We ran DFT-r2SCAN on NaYSiS4 in P21 and found that its phonon contribution to the entropy (T = 50 K) is 22.4 J/(mol K), its phonon contribution to the entropy (T = 100 K) is 68.6 J/(mol K), its phonon contribution to the entropy (T = 200 K) is 148.4 J/(mol K), its phonon contribution to the entropy (T = 298 K) is 206.5 J/(mol K), its phonon contribution to the entropy (T = 600 K) is 319.9 J/(mol K) and its phonon contribution to the entropy (T = 1000 K) is 407.4 J/(mol K).

We ran DFT-r2SCAN on Cu2FeSiSe4 in I-42m and found that its phonon contribution to the entropy (T = 50 K) is 35.2 J/(mol K), its phonon contribution to the entropy (T = 100 K) is 100.0 J/(mol K), its phonon contribution to the entropy (T = 200 K) is 204.0 J/(mol K), its phonon contribution to the entropy (T = 298 K) is 275.2 J/(mol K), its phonon contribution to the entropy (T = 600 K) is 408.8 J/(mol K) and its phonon contribution to the entropy (T = 1000 K) is 509.6 J/(mol K).

We ran r2SCAN+rVV10 on Sr6TeSe3S2 in C2/m and found that its phonon contribution to the entropy (T = 50 K) is 58 J/(mol K), its phonon contribution to the entropy (T = 100 K) is 179 J/(mol K), its phonon contribution to the entropy (T = 200 K) is 356 J/(mol K), its phonon contribution to the entropy (T = 298 K) is 469 J/(mol K), its phonon contribution to the entropy (T = 600 K) is 674 J/(mol K) and its phonon contribution to the entropy (T = 1000 K) is 827 J/(mol K).

When SrBi2Al2O7 in R32 is calculated with DFT-r2SCAN, the phonon contribution to the entropy (T = 50 K) is 38 J/(mol K), the phonon contribution to the entropy (T = 100 K) is 98 J/(mol K), the phonon contribution to the entropy (T = 200 K) is 200 J/(mol K), the phonon contribution to the entropy (T = 298 K) is 282 J/(mol K), the phonon contribution to the entropy (T = 600 K) is 458 J/(mol K) and the phonon contribution to the entropy (T = 1000 K) is 604 J/(mol K).

When GaPO4 (P3121) is measured, the standard entropy is 104 J/(mol K) (trigonal). We ran DFT-r2SCAN on quartz-type gallium phosphate (GaPO4) and found that its phonon contribution to the entropy (T = 50 K) is 8.4 J/(mol K), its phonon contribution to the entropy (T = 100 K) is 28.2 J/(mol K), its phonon contribution to the entropy (T = 200 K) is 67.8 J/(mol K), its phonon contribution to the entropy (T = 298 K) is 101.4 J/(mol K), its phonon contribution to the entropy (T = 600 K) is 180.0 J/(mol K) and its phonon contribution to the entropy (T = 1000 K) is 249.0 J/(mol K).

Experiment gives AlN (wurtzite, P63mc) a standard entropy of 20 J/(mol K) (298 K). When AlN (aluminum nitride) in P42/mnm is calculated with DFT-r2SCAN, the phonon contribution to the entropy (T = 50 K) is 0.2 J/(mol K), the phonon contribution to the entropy (T = 100 K) is 2.2 J/(mol K), the phonon contribution to the entropy (T = 200 K) is 10.6 J/(mol K), the phonon contribution to the entropy (T = 298 K) is 20.4 J/(mol K), the phonon contribution to the entropy (T = 600 K) is 46.4 J/(mol K) and the phonon contribution to the entropy (T = 1000 K) is 69.6 J/(mol K).

We ran r2SCAN+U on NaMo2(PO4)3 in C2 and found that its phonon contribution to the entropy (T = 50 K) is 22 J/(mol K), its phonon contribution to the entropy (T = 100 K) is 81 J/(mol K), its phonon contribution to the entropy (T = 200 K) is 205 J/(mol K), its phonon contribution to the entropy (T = 298 K) is 311 J/(mol K), its phonon contribution to the entropy (T = 600 K) is 554 J/(mol K) and its phonon contribution to the entropy (T = 1000 K) is 763 J/(mol K).

When Cu3NbTe2S2 in Cmm2 is calculated with DFT-r2SCAN, the phonon contribution to the entropy (T = 50 K) is 36.0 J/(mol K), the phonon contribution to the entropy (T = 100 K) is 101.6 J/(mol K), the phonon contribution to the entropy (T = 200 K) is 206.4 J/(mol K), the phonon contribution to the entropy (T = 298 K) is 278.4 J/(mol K), the phonon contribution to the entropy (T = 600 K) is 412.8 J/(mol K) and the phonon contribution to the entropy (T = 1000 K) is 513.6 J/(mol K).

We ran DFT-r2SCAN on Pr3Si2O7Cl3 in P21 and found that its phonon contribution to the entropy (T = 50 K) is 27 J/(mol K), its phonon contribution to the entropy (T = 100 K) is 98 J/(mol K), its phonon contribution to the entropy (T = 200 K) is 232 J/(mol K), its phonon contribution to the entropy (T = 298 K) is 338 J/(mol K), its phonon contribution to the entropy (T = 600 K) is 558 J/(mol K) and its phonon contribution to the entropy (T = 1000 K) is 738 J/(mol K).

We ran DFT-r2SCAN on Rb2SnO2 in P212121 and found that its phonon contribution to the entropy (T = 50 K) is 34.0 J/(mol K), its phonon contribution to the entropy (T = 100 K) is 78.5 J/(mol K), its phonon contribution to the entropy (T = 200 K) is 141.5 J/(mol K), its phonon contribution to the entropy (T = 298 K) is 184.0 J/(mol K), its phonon contribution to the entropy (T = 600 K) is 266.0 J/(mol K) and its phonon contribution to the entropy (T = 1000 K) is 328.5 J/(mol K).

We ran r2SCAN+rVV10 on ordered Ga0.75Al0.25Se in P63mc and found that its phonon contribution to the entropy (T = 50 K) is 9.2 J/(mol K), its phonon contribution to the entropy (T = 100 K) is 25.0 J/(mol K), its phonon contribution to the entropy (T = 200 K) is 50.6 J/(mol K), its phonon contribution to the entropy (T = 298 K) is 68.4 J/(mol K), its phonon contribution to the entropy (T = 600 K) is 101.8 J/(mol K) and its phonon contribution to the entropy (T = 1000 K) is 127.0 J/(mol K).

We ran r2SCAN+U on ZnFe(PO4)2 in P21/m and found that its phonon contribution to the entropy (T = 50 K) is 12 J/(mol K), its phonon contribution to the entropy (T = 100 K) is 49 J/(mol K), its phonon contribution to the entropy (T = 200 K) is 132 J/(mol K), its phonon contribution to the entropy (T = 298 K) is 205 J/(mol K), its phonon contribution to the entropy (T = 600 K) is 370 J/(mol K) and its phonon contribution to the entropy (T = 1000 K) is 511 J/(mol K).

When YB12 (yttrium dodecaboride) in Fm-3m is calculated with DFT-r2SCAN, the phonon contribution to the entropy (T = 50 K) is 1 J/(mol K), the phonon contribution to the entropy (T = 100 K) is 13 J/(mol K), the phonon contribution to the entropy (T = 200 K) is 56 J/(mol K), the phonon contribution to the entropy (T = 298 K) is 109 J/(mol K), the phonon contribution to the entropy (T = 600 K) is 264 J/(mol K) and the phonon contribution to the entropy (T = 1000 K) is 410 J/(mol K).

When CsTlO2 in R-3m is calculated with DFT-r2SCAN, the phonon contribution to the entropy (T = 50 K) is 19.6 J/(mol K), the phonon contribution to the entropy (T = 100 K) is 50.4 J/(mol K), the phonon contribution to the entropy (T = 200 K) is 99.2 J/(mol K), the phonon contribution to the entropy (T = 298 K) is 133.6 J/(mol K), the phonon contribution to the entropy (T = 600 K) is 200.0 J/(mol K) and the phonon contribution to the entropy (T = 1000 K) is 250.0 J/(mol K).

When YCuSe2 in P3m1 is calculated with DFT-r2SCAN, the phonon contribution to the entropy (T = 50 K) is 18.4 J/(mol K), the phonon contribution to the entropy (T = 100 K) is 56.8 J/(mol K), the phonon contribution to the entropy (T = 200 K) is 114.4 J/(mol K), the phonon contribution to the entropy (T = 298 K) is 151.6 J/(mol K), the phonon contribution to the entropy (T = 600 K) is 220.0 J/(mol K) and the phonon contribution to the entropy (T = 1000 K) is 270.4 J/(mol K).

When CsFe(SO4)2 in P-3 is calculated with r2SCAN+U, the phonon contribution to the entropy (T = 50 K) is 30 J/(mol K), the phonon contribution to the entropy (T = 100 K) is 80 J/(mol K), the phonon contribution to the entropy (T = 200 K) is 170 J/(mol K), the phonon contribution to the entropy (T = 298 K) is 242 J/(mol K), the phonon contribution to the entropy (T = 600 K) is 403 J/(mol K) and the phonon contribution to the entropy (T = 1000 K) is 541 J/(mol K).

We ran DFT-r2SCAN on Mg2GaVO6 in R3 and found that its phonon contribution to the entropy (T = 50 K) is 7 J/(mol K), its phonon contribution to the entropy (T = 100 K) is 31 J/(mol K), its phonon contribution to the entropy (T = 200 K) is 97 J/(mol K), its phonon contribution to the entropy (T = 298 K) is 161 J/(mol K), its phonon contribution to the entropy (T = 600 K) is 307 J/(mol K) and its phonon contribution to the entropy (T = 1000 K) is 427 J/(mol K).

When Li3Sc(BO3)2 in P21/c is calculated with DFT-r2SCAN, the phonon contribution to the entropy (T = 50 K) is 5 J/(mol K), the phonon contribution to the entropy (T = 100 K) is 29 J/(mol K), the phonon contribution to the entropy (T = 200 K) is 98 J/(mol K), the phonon contribution to the entropy (T = 298 K) is 164 J/(mol K), the phonon contribution to the entropy (T = 600 K) is 323 J/(mol K) and the phonon contribution to the entropy (T = 1000 K) is 462 J/(mol K).

We ran DFT-r2SCAN on Zr4Fe4Si7 in I4/mmm and found that its phonon contribution to the entropy (T = 50 K) is 12 J/(mol K), its phonon contribution to the entropy (T = 100 K) is 74 J/(mol K), its phonon contribution to the entropy (T = 200 K) is 226 J/(mol K), its phonon contribution to the entropy (T = 298 K) is 350 J/(mol K), its phonon contribution to the entropy (T = 600 K) is 592 J/(mol K) and its phonon contribution to the entropy (T = 1000 K) is 780 J/(mol K).

Measurements on KIO4 (I41/a) find a standard entropy of 175.7 J/(mol K) (298 K). We ran DFT-r2SCAN on KIO4 (potassium periodate) in I41/a and found that its phonon contribution to the entropy (T = 50 K) is 19.8 J/(mol K), its phonon contribution to the entropy (T = 100 K) is 56.4 J/(mol K), its phonon contribution to the entropy (T = 200 K) is 116.4 J/(mol K), its phonon contribution to the entropy (T = 298 K) is 160.2 J/(mol K), its phonon contribution to the entropy (T = 600 K) is 250.2 J/(mol K) and its phonon contribution to the entropy (T = 1000 K) is 322.2 J/(mol K).

When Mg(XeF2)2(AsF6)2 in Pbam is calculated with r2SCAN+rVV10, the phonon contribution to the entropy (T = 50 K) is 90 J/(mol K), the phonon contribution to the entropy (T = 100 K) is 206 J/(mol K), the phonon contribution to the entropy (T = 200 K) is 401 J/(mol K), the phonon contribution to the entropy (T = 298 K) is 554 J/(mol K), the phonon contribution to the entropy (T = 600 K) is 876 J/(mol K) and the phonon contribution to the entropy (T = 1000 K) is 1132 J/(mol K).

We ran r2SCAN+U on Ba2CrTaO6 in Fm-3m and found that its phonon contribution to the entropy (T = 50 K) is 13 J/(mol K), its phonon contribution to the entropy (T = 100 K) is 52 J/(mol K), its phonon contribution to the entropy (T = 200 K) is 139 J/(mol K), its phonon contribution to the entropy (T = 298 K) is 212 J/(mol K), its phonon contribution to the entropy (T = 600 K) is 366 J/(mol K) and its phonon contribution to the entropy (T = 1000 K) is 488 J/(mol K).

When GeOF2 in Pnna is calculated with r2SCAN+rVV10, the phonon contribution to the entropy (T = 50 K) is 14.0 J/(mol K), the phonon contribution to the entropy (T = 100 K) is 34.8 J/(mol K), the phonon contribution to the entropy (T = 200 K) is 70.4 J/(mol K), the phonon contribution to the entropy (T = 298 K) is 98.0 J/(mol K), the phonon contribution to the entropy (T = 600 K) is 156.4 J/(mol K) and the phonon contribution to the entropy (T = 1000 K) is 204.4 J/(mol K).

When NaEuAsS4 in Ama2 is calculated with DFT-r2SCAN, the phonon contribution to the entropy (T = 50 K) is 34.3 J/(mol K), the phonon contribution to the entropy (T = 100 K) is 88.9 J/(mol K), the phonon contribution to the entropy (T = 200 K) is 176.4 J/(mol K), the phonon contribution to the entropy (T = 298 K) is 238.0 J/(mol K), the phonon contribution to the entropy (T = 600 K) is 354.9 J/(mol K) and the phonon contribution to the entropy (T = 1000 K) is 443.1 J/(mol K).

We ran DFT-r2SCAN on chalcopyrite-type CuPN2 and found that its phonon contribution to the entropy (T = 50 K) is 4.4 J/(mol K), its phonon contribution to the entropy (T = 100 K) is 16.8 J/(mol K), its phonon contribution to the entropy (T = 200 K) is 41.6 J/(mol K), its phonon contribution to the entropy (T = 298 K) is 64.0 J/(mol K), its phonon contribution to the entropy (T = 600 K) is 117.2 J/(mol K) and its phonon contribution to the entropy (T = 1000 K) is 163.6 J/(mol K).

We ran r2SCAN+rVV10 on RbSm2Ag3Se5 in Cmcm and found that its phonon contribution to the entropy (T = 50 K) is 86 J/(mol K), its phonon contribution to the entropy (T = 100 K) is 211 J/(mol K), its phonon contribution to the entropy (T = 200 K) is 380 J/(mol K), its phonon contribution to the entropy (T = 298 K) is 484 J/(mol K), its phonon contribution to the entropy (T = 600 K) is 673 J/(mol K) and its phonon contribution to the entropy (T = 1000 K) is 813 J/(mol K).

When LiIO4 (lithium periodate) in P21/c is calculated with DFT-r2SCAN, the phonon contribution to the entropy (T = 50 K) is 16.8 J/(mol K), the phonon contribution to the entropy (T = 100 K) is 45.0 J/(mol K), the phonon contribution to the entropy (T = 200 K) is 97.8 J/(mol K), the phonon contribution to the entropy (T = 298 K) is 139.2 J/(mol K), the phonon contribution to the entropy (T = 600 K) is 227.4 J/(mol K) and the phonon contribution to the entropy (T = 1000 K) is 299.4 J/(mol K).

We ran r2SCAN+U on BiMnO(PO4) in P-1 and found that its phonon contribution to the entropy (T = 50 K) is 15.2 J/(mol K), its phonon contribution to the entropy (T = 100 K) is 48.8 J/(mol K), its phonon contribution to the entropy (T = 200 K) is 112.0 J/(mol K), its phonon contribution to the entropy (T = 298 K) is 164.0 J/(mol K), its phonon contribution to the entropy (T = 600 K) is 277.6 J/(mol K) and its phonon contribution to the entropy (T = 1000 K) is 372.8 J/(mol K).

We ran DFT-r2SCAN on BeCdGe2P4 in I-4 and found that its phonon contribution to the entropy (T = 50 K) is 17.6 J/(mol K), its phonon contribution to the entropy (T = 100 K) is 56.0 J/(mol K), its phonon contribution to the entropy (T = 200 K) is 133.6 J/(mol K), its phonon contribution to the entropy (T = 298 K) is 196.8 J/(mol K), its phonon contribution to the entropy (T = 600 K) is 324.0 J/(mol K) and its phonon contribution to the entropy (T = 1000 K) is 423.2 J/(mol K).

When Hf5Te4 in I4/m is calculated with DFT-r2SCAN, the phonon contribution to the entropy (T = 50 K) is 51.3 J/(mol K), the phonon contribution to the entropy (T = 100 K) is 147.6 J/(mol K), the phonon contribution to the entropy (T = 200 K) is 282.6 J/(mol K), the phonon contribution to the entropy (T = 298 K) is 368.1 J/(mol K), the phonon contribution to the entropy (T = 600 K) is 522.0 J/(mol K) and the phonon contribution to the entropy (T = 1000 K) is 636.3 J/(mol K).

We ran DFT-r2SCAN on YbCd in Pm-3m and found that its phonon contribution to the entropy (T = 50 K) is 22.4 J/(mol K), its phonon contribution to the entropy (T = 100 K) is 50.0 J/(mol K), its phonon contribution to the entropy (T = 200 K) is 82.6 J/(mol K), its phonon contribution to the entropy (T = 298 K) is 102.2 J/(mol K), its phonon contribution to the entropy (T = 600 K) is 136.8 J/(mol K) and its phonon contribution to the entropy (T = 1000 K) is 162.2 J/(mol K).

When Ba(AsF6)2 (barium hexafluoroarsenate) in P1 is calculated with r2SCAN+rVV10, the phonon contribution to the entropy (T = 50 K) is 54 J/(mol K), the phonon contribution to the entropy (T = 100 K) is 129 J/(mol K), the phonon contribution to the entropy (T = 200 K) is 260 J/(mol K), the phonon contribution to the entropy (T = 298 K) is 366 J/(mol K), the phonon contribution to the entropy (T = 600 K) is 591 J/(mol K) and the phonon contribution to the entropy (T = 1000 K) is 774 J/(mol K).